We ran r2SCAN meta-GGA on Ca5Pt2Ge (I4/mcm) and found that its Ca-3d N(EF) per eV per Ca atom is 0.39, its Pt-5d N(EF) per eV per Pt atom is 0.11, its Ge-4s N(EF) per eV per Ge atom is 0.031 and its Ge-4p N(EF) per eV per Ge atom is 0.65. When AuPd3 (Pmmn) is calculated with r2SCAN meta-GGA, the Pd-4d N(EF) per eV per Pd atom is 1.31 and the Au-5d N(EF) per eV per Au atom is 0.34. We ran r2SCAN meta-GGA on La2Pd5Pt (Pbam) and found that its La-5d N(EF) per eV per La atom is 0.32, its La-4f N(EF) per eV per La atom is 0.028, its Pd-4d N(EF) per eV per Pd atom is 0.056 and its Pt-5d N(EF) per eV per Pt atom is 0.080. We ran r2SCAN meta-GGA on TiPtZn (Cmcm) and found that its Ti-3d N(EF) per eV per Ti atom is 0.89, its Pt-5d N(EF) per eV per Pt atom is 0.13 and its Zn-3d N(EF) per eV per Zn atom is 0.009. When Ni9Zn2O13 (C2/m) is calculated with r2SCAN+U, the Zn-3d N(EF) per eV per Zn atom is 0.12, the Ni-3d N(EF) per eV per Ni atom is 0.12 and the O-2p N(EF) per eV per O atom is 0.22. When Pd4LaGe (Cmmm) is calculated with r2SCAN meta-GGA, the La-5d N(EF) per eV per La atom is 0.47, the La-4f N(EF) per eV per La atom is 0.054, the Pd-4d N(EF) per eV per Pd atom is 0.26, the Ge-4s N(EF) per eV per Ge atom is 0.066 and the Ge-4p N(EF) per eV per Ge atom is 0.61. We ran r2SCAN meta-GGA on Au3Ge4 (C2/m) and found that its Au-5d N(EF) per eV per Au atom is 0.11, its Ge-4s N(EF) per eV per Ge atom is 0.062 and its Ge-4p N(EF) per eV per Ge atom is 0.37. When Pd8MgLa3 (R3m) is calculated with r2SCAN meta-GGA, the La-5d N(EF) per eV per La atom is 0.46, the La-4f N(EF) per eV per La atom is 0.048 and the Pd-4d N(EF) per eV per Pd atom is 0.17. We ran r2SCAN meta-GGA on Fe3MoTi4 (P4/mmm) and found that its Ti-3d N(EF) per eV per Ti atom is 0.33, its Mo-4d N(EF) per eV per Mo atom is 1.21 and its Fe-3d N(EF) per eV per Fe atom is 0.27. We ran r2SCAN meta-GGA on AlGa3Mg (Cmce) and found that its Ga-4s N(EF) per eV per Ga atom is 0.085, its Ga-4p N(EF) per eV per Ga atom is 0.30 and its Al-3p N(EF) per eV per Al atom is 0.18. We ran r2SCAN meta-GGA on AlInBa (Pnma) and found that its Ba-5d N(EF) per eV per Ba atom is 0.12, its In-5s N(EF) per eV per In atom is 0.024, its In-5p N(EF) per eV per In atom is 0.11 and its Al-3p N(EF) per eV per Al atom is 0.11. We ran r2SCAN+rVV10 on Y8Sb3AsTe4 (R-3m) and found that its Y-4d N(EF) per eV per Y atom is 0.68, its Sb-5s N(EF) per eV per Sb atom is 0.004, its Sb-5p N(EF) per eV per Sb atom is 0.084, its As-4s N(EF) per eV per As atom is 0.006, its As-4p N(EF) per eV per As atom is 0.058 and its Te-5s N(EF) per eV per Te atom is 0.004. We ran r2SCAN meta-GGA on Ga6Mg2La (P6/mmm) and found that its La-5d N(EF) per eV per La atom is 0.84, its La-4f N(EF) per eV per La atom is 0.093, its Ga-4s N(EF) per eV per Ga atom is 0.026 and its Ga-4p N(EF) per eV per Ga atom is 0.32. When Nb2AlTe4 (P21/c) is calculated with r2SCAN+rVV10, the Al-3p N(EF) per eV per Al atom is 0.077, the Nb-4d N(EF) per eV per Nb atom is 0.89, the Te-5s N(EF) per eV per Te atom is 0.009 and the Te-5p N(EF) per eV per Te atom is 0.14. We ran r2SCAN+rVV10 on Bi3InPt4Sr2 (P-4m2) and found that its Sr-4d N(EF) per eV per Sr atom is 0.47, its Pt-5d N(EF) per eV per Pt atom is 0.36, its In-5s N(EF) per eV per In atom is 0.076, its In-5p N(EF) per eV per In atom is 0.50, its Bi-6s N(EF) per eV per Bi atom is 0.062 and its Bi-6p N(EF) per eV per Bi atom is 0.48. We ran r2SCAN meta-GGA on Rh5FeMg2B2 (P4/mbm) and found that its Fe-3d N(EF) per eV per Fe atom is 0.22, its Rh-4d N(EF) per eV per Rh atom is 0.31 and its B-2p N(EF) per eV per B atom is 0.14. When ScLa (P4/mmm) is calculated with r2SCAN meta-GGA, the La-5d N(EF) per eV per La atom is 0.83, the La-4f N(EF) per eV per La atom is 0.11 and the Sc-3d N(EF) per eV per Sc atom is 1.03. We ran r2SCAN meta-GGA on SnTi2Zr (Cmcm) and found that its Zr-4d N(EF) per eV per Zr atom is 0.56, its Ti-3d N(EF) per eV per Ti atom is 0.65, its Sn-5s N(EF) per eV per Sn atom is 0.003 and its Sn-5p N(EF) per eV per Sn atom is 0.098. We ran r2SCAN meta-GGA on ordered MnGa0.5Al0.5 (P4/mmm) and found that its Mn-3d N(EF) per eV per Mn atom is 0.41, its Ga-4s N(EF) per eV per Ga atom is 0.007, its Ga-4p N(EF) per eV per Ga atom is 0.20 and its Al-3p N(EF) per eV per Al atom is 0.20. When BaZn2Si2 (I4/mmm) is calculated with r2SCAN meta-GGA, the Ba-5d N(EF) per eV per Ba atom is 0.15, the Zn-3d N(EF) per eV per Zn atom is 0.007 and the Si-3p N(EF) per eV per Si atom is 0.21. We ran r2SCAN meta-GGA on Sn4Ni15Mg (P4/mmm) and found that its Ni-3d N(EF) per eV per Ni atom is 0.69, its Sn-5s N(EF) per eV per Sn atom is 0.043 and its Sn-5p N(EF) per eV per Sn atom is 0.13. When PuCe3O7 (Cmcm) is calculated with r2SCAN+U, the Ce-5d N(EF) per eV per Ce atom is 0.025, the Ce-4f N(EF) per eV per Ce atom is 3.77, the Pu-6d N(EF) per eV per Pu atom is 0.046, the Pu-5f N(EF) per eV per Pu atom is 0.20 and the O-2p N(EF) per eV per O atom is 0.028. When Y6As3PSe2 (C2/m) is calculated with r2SCAN meta-GGA, the Y-4d N(EF) per eV per Y atom is 0.44, the As-4s N(EF) per eV per As atom is 0.002, the As-4p N(EF) per eV per As atom is 0.071, the P-3p N(EF) per eV per P atom is 0.062 and the Se-4p N(EF) per eV per Se atom is 0.062. When Ga8Zn3Ag2 (Cmmm) is calculated with r2SCAN meta-GGA, the Ag-4d N(EF) per eV per Ag atom is 0.092, the Zn-3d N(EF) per eV per Zn atom is 0.014, the Ga-4s N(EF) per eV per Ga atom is 0.11 and the Ga-4p N(EF) per eV per Ga atom is 0.34. When AgZn2Al (Pmmm) is calculated with r2SCAN meta-GGA, the Ag-4d N(EF) per eV per Ag atom is 0.057, the Zn-3d N(EF) per eV per Zn atom is 0.009 and the Al-3p N(EF) per eV per Al atom is 0.33. When La5YAg6 (Cmmm) is calculated with r2SCAN meta-GGA, the La-5d N(EF) per eV per La atom is 1.12, the La-4f N(EF) per eV per La atom is 0.12, the Y-4d N(EF) per eV per Y atom is 0.80 and the Ag-4d N(EF) per eV per Ag atom is 0.066. When Au4Mg2YCa (P4/mmm) is calculated with r2SCAN meta-GGA, the Ca-3d N(EF) per eV per Ca atom is 0.60, the Y-4d N(EF) per eV per Y atom is 1.18 and the Au-5d N(EF) per eV per Au atom is 0.063. We ran r2SCAN meta-GGA on RhTe2 (C2/m) and found that its Rh-4d N(EF) per eV per Rh atom is 0.26, its Te-5s N(EF) per eV per Te atom is 0.026 and its Te-5p N(EF) per eV per Te atom is 0.14. We ran r2SCAN meta-GGA on Sn2In3PdCa3 (P-62m) and found that its Ca-3d N(EF) per eV per Ca atom is 0.20, its Pd-4d N(EF) per eV per Pd atom is 0.058, its In-5s N(EF) per eV per In atom is 0.054, its In-5p N(EF) per eV per In atom is 0.27, its Sn-5s N(EF) per eV per Sn atom is 0.007 and its Sn-5p N(EF) per eV per Sn atom is 0.29. We ran r2SCAN meta-GGA on ordered ScHf1.5Zr0.5 (C2/c) and found that its Sc-3d N(EF) per eV per Sc atom is 1.00, its Hf-5d N(EF) per eV per Hf atom is 0.99 and its Zr-4d N(EF) per eV per Zr atom is 0.98. We ran r2SCAN meta-GGA on ordered Hf0.125Ti0.875N (Fm-3m) and found that its Hf-5d N(EF) per eV per Hf atom is 0.28, its Ti-3d N(EF) per eV per Ti atom is 0.80 and its N-2p N(EF) per eV per N atom is 0.11. We ran r2SCAN meta-GGA on TaAu4 (I4/mmm) and found that its Ta-5d N(EF) per eV per Ta atom is 0.91 and its Au-5d N(EF) per eV per Au atom is 0.11.